- Ca5Ga2N4 in Cmce, orthorhombic: r2SCAN compliance coefficient S11 (0 K) 7.75 1/TPa, compliance coefficient S22 (0 K) 7.97 1/TPa, compliance coefficient S33 (0 K) 8.30 1/TPa, compliance coefficient S12 (0 K) -1.73 1/TPa, compliance coefficient S13 (0 K) -1.60 1/TPa, compliance coefficient S23 (0 K) -1.80 1/TPa
- Ba3Lu4O9 in R3, rhombohedral: r2SCAN elastic compliance sum S11 + S12 at 0 K 3.72 1/TPa, compliance coefficient S13 (0 K) -0.94 1/TPa, compliance coefficient S33 (0 K) 4.80 1/TPa
- MgZnO2 in Pmc21: r2SCAN compliance coefficient S11 (0 K) 7.74 1/TPa, compliance coefficient S22 (0 K) 8.10 1/TPa, compliance coefficient S33 (0 K) 8.33 1/TPa, compliance coefficient S12 (0 K) -3.04 1/TPa, compliance coefficient S13 (0 K) -2.56 1/TPa, compliance coefficient S23 (0 K) -2.71 1/TPa
- YMn2O5 in Pbam, orthorhombic: r²SCAN+U compliance coefficient S11 (0 K) 6.66 1/TPa, compliance coefficient S22 (0 K) 3.44 1/TPa, compliance coefficient S33 (0 K) 3.53 1/TPa, compliance coefficient S12 (0 K) -1.49 1/TPa, compliance coefficient S13 (0 K) -1.67 1/TPa, compliance coefficient S23 (0 K) -0.62 1/TPa
- Ta3B4 in Immm: r2SCAN compliance coefficient S11 (0 K) 1.97 1/TPa, compliance coefficient S22 (0 K) 2.38 1/TPa, compliance coefficient S33 (0 K) 1.94 1/TPa, compliance coefficient S12 (0 K) -0.60 1/TPa, compliance coefficient S13 (0 K) -0.30 1/TPa, compliance coefficient S23 (0 K) -0.59 1/TPa
- CuAu-type CuInS2: r2SCAN elastic compliance sum S11 + S12 at 0 K 12.6 1/TPa, compliance coefficient S13 (0 K) -8.29 1/TPa, compliance coefficient S33 (0 K) 21.7 1/TPa
- Mg2PN3 in Cmc21, orthorhombic: r2SCAN compliance coefficient S11 (0 K) 4.02 1/TPa, compliance coefficient S22 (0 K) 4.67 1/TPa, compliance coefficient S33 (0 K) 6.69 1/TPa, compliance coefficient S12 (0 K) -0.92 1/TPa, compliance coefficient S13 (0 K) -1.41 1/TPa, compliance coefficient S23 (0 K) -2.13 1/TPa
- Cu2BeGeS4 in I-42m: r2SCAN elastic compliance sum S11 + S12 at 0 K 8.51 1/TPa, compliance coefficient S13 (0 K) -4.51 1/TPa, compliance coefficient S33 (0 K) 12.7 1/TPa
- CoRu3 in P-6m2, hexagonal: r2SCAN elastic compliance sum S11 + S12 at 0 K 1.64 1/TPa, compliance coefficient S13 (0 K) -0.49 1/TPa, compliance coefficient S33 (0 K) 2.19 1/TPa
- α-Bi2Se3: r²SCAN+rVV10 elastic compliance sum S11 + S12 at 0 K 11.3 1/TPa, compliance coefficient S13 (0 K) -6.20 1/TPa, compliance coefficient S33 (0 K) 35.6 1/TPa